Computed values

We ran r2SCAN on Dy3GaO6 in Cmc21 (remark: signs depend on the cell's orientation) and found that its lattice-mediated part of the Pockels coefficient r33 is 1.47 pm/V, its lattice-mediated part of the Pockels coefficient r23 is -0.80 pm/V, its lattice-mediated part of the Pockels coefficient r51 is -0.67 pm/V, its lattice-mediated part of the Pockels coefficient r13 is -0.47 pm/V and its lattice-mediated part of the Pockels coefficient r42 is -0.44 pm/V.

When orthorhombic LaTaO4 is calculated with r2SCAN (remark: signs depend on the cell's orientation), the lattice-mediated part of the Pockels coefficient r51 is -12.4 pm/V, the lattice-mediated part of the Pockels coefficient r33 is -8.04 pm/V, the lattice-mediated part of the Pockels coefficient r13 is -3.97 pm/V, the lattice-mediated part of the Pockels coefficient r23 is -2.17 pm/V and the lattice-mediated part of the Pockels coefficient r42 is -0.27 pm/V.

We ran r2SCAN on AgSc5S8 in F-43m (remark: signs depend on the cell's orientation) and found that its lattice-mediated part of the Pockels coefficient r41 is 0.74 pm/V.

We ran r²SCAN and r²SCAN+rVV10 on CdIn2Se4 in I-42m (remark: signs depend on the cell's orientation) and found that its lattice-mediated part of the Pockels coefficient r41 is 0.52 pm/V and its lattice-mediated part of the Pockels coefficient r63 is 0.61 pm/V.